Calculations on Sr2NiSn8 [P4/mmm] with r2SCAN yield a ΔH_f of -0.25 eV/atom.